{"formula": "Nb2Sb3Sn", "sg": "Fmm2", "xc": "PBEsol, quasi-harmonic to first order, at constant pressure, with the electrons' part, if any", "PBEsol specific heat at constant pressure at 300 K [J/(mol K)]": 148.2}
{"formula": "half-Heusler NiSnTi", "sg": "F-43m", "case": "element: Sn", "xc": "PBEsol, harmonic", "upper bound over lower bound of the lowest phononic bandgap from DFT-PBEsol (taken as 1 without a gap)": 1.21, "harmonic ZPVE at the GGA-PBEsol level [meV/atom]": 36.8, "phonon entropy at 298 K calculated with the PBEsol functional [J/(mol K)]": 86.4, "isochoric heat capacity at T = 298 K from harmonic lattice dynamics (DFT-PBEsol) [J/(mol K)]": 69.0, "average Sn vibrational frequency (PBEsol) [1/cm]": 152, "1D u_rms (Sn, 298 K, PBEsol) [Å]": 0.067}
{"formula": "AlNb", "sg": "I41/amd", "xc": "PET-OMAD-S (machine-learned potential)", "absolute entropy at 298.15 K [J/(mol K)]": 54.86}
{"formula": "L12 GaNi3", "case": "double counting: fixed, kelvin: 600", "xc": "PBEsol+DMFT at 600 K with a fixed double counting", "magnetic-ion share of the DMFT DOS at the gap edge where that share is smaller (0 if gapless or if a wide band sets the gap) [%]": 0.0, "electronic heat capacity coefficient by DMFT [mJ/(mol K²)]": 22.0, "measured": "GaNi3 (Cu3Au type, Pm-3m): Sommerfeld coefficient = 24 mJ/(mol K²)"}
{"formula": "H3LiMg", "sg": "R3c", "xc": "r²SCAN, harmonic, at constant volume", "Cv (r2SCAN, harmonic, T = 298 K) [J/(mol K)]": 61.0}
{"formula": "half-Heusler CoNbSb", "xc": "PBEsol", "frequency of the lowest Γ-point optical mode (negative values denote imaginary frequencies) [1/cm]": 198.9, "mean linear expansion coefficient α at 300 K [ppm/°C]": 8.552, "mode-averaged Grüneisen parameter at T = 300 K": 1.882, "Cp(300 K) [J/(mol K)]": 74.58, "absolute entropy at 298.15 K [J/(mol K)]": 104.67}
{"formula": "Te2TlY", "sg": "R-3m", "xc": "PBEsol", "frequency of the lowest Γ-point optical mode (negative values denote imaginary frequencies) [1/cm]": 47.73, "mean linear expansion coefficient α at 300 K [ppm/°C]": 17.97, "linear thermal expansivity normal to the c-axis at 300 K [ppm/°C]": 14.97, "linear thermal expansivity along c at 300 K [ppm/°C]": 23.97, "mode-averaged Grüneisen parameter at T = 300 K": 1.561, "Cp(300 K) [J/(mol K)]": 100.44}
{"formula": "Ba2InNO2", "sg": "Cmc21", "xc": "a learned potential, harmonic, at constant volume, on a structure that the potential relaxed and DFT didn't", "harmonic heat capacity at 298 K by a learned potential [J/(mol K)]": 130.8}